First-principles data

compound  symmetry  theory  result
C10H21Br2N3  P21  r2SCAN+rVV10  stiffness matrix element C11 18.2 GPa; stiffness matrix element C12 10.0 GPa; stiffness matrix element C13 8.3 GPa; stiffness matrix element C22 19.5 GPa; stiffness matrix element C23 8.0 GPa; stiffness matrix element C33 14.7 GPa
Au4Sn7Sr3  C2/m  r²SCAN  stiffness matrix element C11 99.3 GPa; stiffness matrix element C12 36.6 GPa; stiffness matrix element C13 48.1 GPa; stiffness matrix element C22 92.6 GPa; stiffness matrix element C23 57.3 GPa; stiffness matrix element C33 70.3 GPa
La2NiRh4Ge3  P-4m2  r²SCAN  stiffness matrix element C11 192 GPa; stiffness matrix element C12 107 GPa; stiffness matrix element C13 122 GPa; stiffness matrix element C33 195 GPa; stiffness matrix element C44 46.4 GPa; stiffness matrix element C66 51.0 GPa
Sr3Ag2Ga4  C2/m  r²SCAN  stiffness matrix element C46 -2.4 GPa
CoFeHfSi2  I-4m2  r²SCAN  stiffness matrix element C11 343 GPa; stiffness matrix element C12 143 GPa; stiffness matrix element C13 131 GPa; stiffness matrix element C33 357 GPa; stiffness matrix element C44 120 GPa; stiffness matrix element C66 142 GPa
KNa2P3O9  P-1  r²SCAN  stiffness matrix element C45 0.6 GPa; stiffness matrix element C46 3.8 GPa; stiffness matrix element C56 3.7 GPa
C3H10Mn2N2Se2  Cmc2_1  r2SCAN+rVV10  stiffness matrix element C44 5.8 GPa; stiffness matrix element C55 6.8 GPa; stiffness matrix element C66 6.0 GPa
W2CoP3  C2/m  r²SCAN  stiffness matrix element C11 413 GPa; stiffness matrix element C12 147 GPa; stiffness matrix element C13 107 GPa; stiffness matrix element C22 269 GPa; stiffness matrix element C23 139 GPa; stiffness matrix element C33 388 GPa
MgO6TeZn2  C2/c  r²SCAN  stiffness matrix element C46 5.5 GPa
Ca3Ga2Pt2  Pbcm  r²SCAN  stiffness matrix element C11 99.5 GPa; stiffness matrix element C12 43.4 GPa; stiffness matrix element C13 49.5 GPa; stiffness matrix element C22 101 GPa; stiffness matrix element C23 55.7 GPa; stiffness matrix element C33 118 GPa
La4N2Te3  Pnma  r2SCAN+rVV10  stiffness matrix element C44 22.2 GPa; stiffness matrix element C55 26.0 GPa; stiffness matrix element C66 19.0 GPa
powellite (calcium molybdenum oxide)  -  r²SCAN  stiffness matrix element C16 -14.9 GPa
RuSSe  Fdd2  r²SCAN  stiffness matrix element C11 237 GPa; stiffness matrix element C12 62.0 GPa; stiffness matrix element C13 119 GPa; stiffness matrix element C22 366 GPa; stiffness matrix element C23 65.0 GPa; stiffness matrix element C33 270 GPa
KSe4Sn2  Cm  r2SCAN+rVV10  stiffness matrix element C44 5.7 GPa; stiffness matrix element C55 5.7 GPa; stiffness matrix element C66 10.9 GPa; stiffness matrix element C15 0.0 GPa; stiffness matrix element C25 -2.4 GPa; stiffness matrix element C35 -1.7 GPa
sarabauite (CaO10S6Sb10)  -  r²SCAN  stiffness matrix element C46 -0.2 GPa
Ti8C5  R-3m  r²SCAN  stiffness matrix element C11 371 GPa; stiffness matrix element C12 102 GPa; stiffness matrix element C13 74.3 GPa; stiffness matrix element C33 258 GPa; stiffness matrix element C44 38.1 GPa; stiffness matrix element C14 -35.3 GPa
Ca2LaNbO6  R3  r²SCAN  stiffness matrix element C15 -13.0 GPa
C2Nb2Sc  C2/c  r²SCAN  stiffness matrix element C44 117 GPa; stiffness matrix element C55 138 GPa; stiffness matrix element C66 70.3 GPa; stiffness matrix element C15 8.4 GPa; stiffness matrix element C25 -12.2 GPa; stiffness matrix element C35 19.3 GPa
BiMg2O6V  Pnma  r²SCAN  stiffness matrix element C11 111 GPa; stiffness matrix element C12 41.1 GPa; stiffness matrix element C13 51.7 GPa; stiffness matrix element C22 236 GPa; stiffness matrix element C23 51.3 GPa; stiffness matrix element C33 184 GPa
silver(I) cyanate  P2_1/m  r2SCAN+rVV10  stiffness matrix element C11 35.9 GPa; stiffness matrix element C12 15.4 GPa; stiffness matrix element C13 16.2 GPa; stiffness matrix element C22 41.9 GPa; stiffness matrix element C23 26.3 GPa; stiffness matrix element C33 44.1 GPa
La6UO12  R-3  r²SCAN  stiffness matrix element C15 -2.2 GPa
LaMg2Au2Ge2  R-3m  r²SCAN  stiffness matrix element C11 183 GPa; stiffness matrix element C12 67.8 GPa; stiffness matrix element C13 38.4 GPa; stiffness matrix element C33 124 GPa; stiffness matrix element C44 37.9 GPa; stiffness matrix element C14 30.5 GPa
Sb4W5  I4/m  r²SCAN  stiffness matrix element C11 151 GPa; stiffness matrix element C12 107 GPa; stiffness matrix element C44 73.5 GPa; stiffness matrix element C66 93.1 GPa; stiffness matrix element C16 25.5 GPa
InO4ScZn  Imma  r²SCAN  stiffness matrix element C44 81.0 GPa; stiffness matrix element C55 77.5 GPa; stiffness matrix element C66 53.9 GPa
Al5Co6Fe  Cmmm  r²SCAN  stiffness matrix element C44 152 GPa; stiffness matrix element C55 153 GPa; stiffness matrix element C66 68.2 GPa
Au2Ni4Si7  C2/m  r²SCAN  stiffness matrix element C44 81.7 GPa; stiffness matrix element C55 78.4 GPa; stiffness matrix element C66 47.6 GPa; stiffness matrix element C15 -12.6 GPa; stiffness matrix element C25 -22.1 GPa; stiffness matrix element C35 31.3 GPa
Ir2MgSc8  C2/m  r²SCAN  stiffness matrix element C11 104 GPa; stiffness matrix element C12 46.1 GPa; stiffness matrix element C13 29.0 GPa; stiffness matrix element C22 122 GPa; stiffness matrix element C23 56.8 GPa; stiffness matrix element C33 103 GPa
Mg2CoTa2O8  C2/c  r2SCAN+U  stiffness matrix element C46 3.4 GPa
MgRhSi  Pnma  r²SCAN  stiffness matrix element C11 211 GPa; stiffness matrix element C12 70.3 GPa; stiffness matrix element C13 93.5 GPa; stiffness matrix element C22 233 GPa; stiffness matrix element C23 122 GPa; stiffness matrix element C33 237 GPa
ordered Ba0.5Ca0.5AuSb  P-3m1  r2SCAN+rVV10  stiffness matrix element C11 138 GPa; stiffness matrix element C12 58.1 GPa; stiffness matrix element C13 26.6 GPa; stiffness matrix element C33 65.1 GPa; stiffness matrix element C44 27.7 GPa; stiffness matrix element C14 8.7 GPa
Ga2Sr3Zn3  Cmcm  r²SCAN  stiffness matrix element C11 79.2 GPa; stiffness matrix element C12 27.2 GPa; stiffness matrix element C13 22.1 GPa; stiffness matrix element C22 66.3 GPa; stiffness matrix element C23 9.2 GPa; stiffness matrix element C33 63.3 GPa
europium(II) thiosilicate  P2_1/m  r²SCAN  stiffness matrix element C46 -4.2 GPa